[r²SCAN+rVV10 with HSE06 band edges] InOBr/HfSSe vdW heterojunction: electron barrier from the lower sheet into the upper = 0.497 eV
[r²SCAN] HfZrZnN (Amm2), superlattice with a 1 + 1 repeat: density = 9.483 g/cm³, mean distance to the nearest neighbour = 2.313 Å, lattice constant a = 4.408 Å, lattice constant b = 3.255 Å, lattice constant c = 17.04 Å, mean distance from Zr to its 2 nearest neighbours = 2.235 Å
[r²SCAN+U] Y2MgVO6 (R-3) (remark: has imaginary modes; without LO-TO splitting): highest zone-center phonon = 742 cm⁻¹
[r²SCAN] NbNiRhIn (F-43m): states at the Fermi level per eV per atom of its element (Nb 4d) = 0.77, states at the Fermi level per eV per atom of its element (Ni 3d) = 1.27, states at the Fermi level per eV per atom of its element (Rh 4d) = 0.66, states at the Fermi level per eV per atom of its element (In 5s) = 0.017, states at the Fermi level per eV per atom of its element (In 5p) = 0.23
[r²SCAN+rVV10 with HSE06 band edges] WB2(0001)/CaGeN2(101) contact (remark: this method failed a lab check: a barrier's change between two metals on one substrate): electron barrier = 1.79 eV, hole barrier = 2.22 eV
[r²SCAN+rVV10] Au(110) with a Co2FeAl(110) overlayer: work of separation = 3.17 J/m², shortest distance across = 2.56 Å, contact potential = -0.244 eV
[r²SCAN+U] MnSiO3 (Pbcn), (110) surface, ending in O over Mn: filled surface states above valence top = 0.21 eV, tensile surface stress averaged over directions = 2.0 N/m
[r²SCAN] V2CoPd6 (Fmmm): magnetic moment = 0.16 μB per atom